DFT results

La4CuIn12 in Im-3m, No. 229 by DFT-r2SCAN => plasma frequency 3.70 eV, rms Fermi velocity 5.24 ×10⁵ m/s, resistivity times mean free path 21.2 ×10⁻¹⁶ Ω m²
HfIr in Cmcm, No. 63 by DFT-r2SCAN => mean Bader charge (Hf) 1.80 e, mean Bader charge (Ir) -1.80 e
MgH2P2O6·4H2O in P-1 by r2SCAN+rVV10 => mean Bader basin volume (Mg) 4.5 Å³, mean Bader basin volume (H) 1.7 Å³, mean Bader basin volume (P) 5.6 Å³, mean Bader basin volume (O) 17.5 Å³
Rb2RuCl4Br2 in I4/mmm, No. 139 by MACE-MPA-0 (machine-learned potential) => formation energy -1.29 eV/atom
B2NP in P-4m2, No. 115 by DFT-PBEsol => lowest optical phonon at the zone centre (negative if imaginary) 402.6 cm⁻¹
BaBi2B4O10 in P21/c, No. 14, K incorporated on the Ba sublattice, in the growth that favours it most by r2SCAN with HSE06 band edges (remark: further charges may be stable) => formation energy with Fermi level in mid gap -0.23 eV
In0.4375Al0.5Ga0.0625P/GaAs on GaAs(001) by HSE06 + spin-orbit coupling => hole barrier from the first layer into the second -0.774 eV, theoretical first layer's gap 2.164 eV, theoretical second layer's gap 1.304 eV
C10H8Br4Cu2S8 in P21/c, No. 14 by r2SCAN+rVV10 => electrons per atom (filled shells, Cu 3d) 9.7, band centre from the Fermi level (filled shells, Cu 3d) -1.39 eV, electrons per atom (filled shells, C 2p) 3.0, electrons per atom (filled shells, H 1s) 0.6, band centre from the Fermi level (filled shells, H 1s) -6.31 eV, electrons per atom (filled shells, S 3p) 3.8